Calculated properties

r2SCAN run on LaNi₂SnGe [P4/nmm] finished: shortest Ni–Ge distance = 2.39 Å, shortest Ni–Sn distance = 2.61 Å, shortest La–Ni distance = 3.15 Å
HSEsol run on Ti₃SiB [Cmcm], under an applied pressure of 2 GPa finished: V/N = 14 Å3/atom
r2SCAN+U+rVV10 run on C₄H₁₆Mo₄N₂O₁₄ [P1̄] finished: energy above the convex hull = 151 meV per atom, mass per unit volume = 2.98 g/cm3
r2SCAN+U run on Co₃U₂O₈ [Pnnm] finished: mean Bader atomic volume of cobalt = 9.3 Å3, mean Bader atomic volume of uranium = 15.7 Å3, mean Bader atomic volume of oxygen = 12.9 Å3
r2SCAN + spin-orbit coupling run on C5H7O2Tl [Iba2], holes (remark: The holes are so heavy that they may hop rather than move in bands, which the calculation assumes) finished: maximum power factor divided by relaxation time at 300 K = 7.6 ×10¹⁰ W/(m K² s), maximum power factor divided by relaxation time at 600 K = 9.2 ×10¹⁰ W/(m K² s), maximum power factor divided by relaxation time at 900 K = 9.0 ×10¹⁰ W/(m K² s)
r2SCAN+D4 run on LuOBr [R-3m] finished: effective mass of electrons = 1.32 mₑ
r2SCAN+rVV10 run on nitryl hexafluoroantimonate [Cmmm], (010) surface finished: E_vac − E_VBM = 10.0 eV
r2SCAN run on Rb₂Bi₂(SeO₃)₃F₂ [Cm] (remark: signs depend on the cell's orientation) finished: electro-optic tensor element r62 = -19.8 pm/V, electro-optic tensor element r42 = 12.1 pm/V, electro-optic tensor element r23 = 5.07 pm/V, electro-optic tensor element r21 = -4.77 pm/V, electro-optic tensor element r53 = -3.17 pm/V, electro-optic tensor element r31 = -3.12 pm/V
r2SCAN run on ScSbO₄ [Cmmm] (remark: without LO-TO splitting) finished: highest Γ-point phonon frequency = 772 cm⁻¹
r2SCAN run on WRuB₄ [P6̄m2] finished: L* value = 71, a* coordinate in CIELAB color space = 0.00, b* = -4, CIELAB chroma = 4
r2SCAN run on Ti₄SiC₂As [P6̄m2] finished: length of lattice vector a = 3.135 Å, c lattice constant = 12.34 Å, mass per unit volume = 5.037 g/cm3, mean nearest-neighbour distance = 2.271 Å, minimum distance between any two atoms = 2.144 Å
r2SCAN + spin-orbit coupling run on Sc₂Co₃Ru [R3̄m] finished: m_orb(Co) for M ∥ c = 0.082 μB, cobalt orbital moment m_orb for S ∥ a = 0.088 μB